Simulation summary

When P2Se in P21/m (at 600 K) is calculated with r2SCAN+rVV10, the median speed of heat-carrying phonons along the lowest-κ direction is 1.5 km s⁻¹ and the median relaxation time of heat-carrying phonons along the lowest-κ direction is 28 ps.
We ran r2SCAN with the gap of HSE06, with independent particles on Ga3AlN4 in Pm and found that its largest principal refractive index at 532 nm is 2.25.
When SmAuAs2 in Pnma, No. 62 is calculated with r2SCAN, the mean Bader atomic volume of samarium is 18.1 Å^3, the mean Bader atomic volume of gold is 20.0 Å^3 and the mean Bader atomic volume of arsenic is 23.7 Å^3.
When a Pt(001) coating on SnO2-terminated BaSnO3(001) is calculated with r2SCAN+rVV10, the interfacial separation is 2.13 Å.
We ran r2SCAN on Ti2Co in I4/mcm, No. 140 (at the lattice parameters of Zr2Co) and found that its lowest zone-centre optic mode frequency (negative when imaginary) is -53.44 cm^-1.
We ran r2SCAN on Ba6PtAu2In in R3, No. 146 and found that its theoretical band gap with SOC is 0.00 eV.
We ran r2SCAN on Ni3PtAl4 in R3, No. 146 and found that its Bader partial charge averaged over Ni sites is -1.57 e, its Bader partial charge averaged over Pt sites is -3.08 e and its Bader partial charge averaged over Al sites is 1.95 e.
We ran r2SCAN+D3(BJ) on Ti3S3Se2Te in R3, No. 146 (remark: without LO-TO splitting) and found that its highest optical phonon frequency at Γ is 363 cm^-1.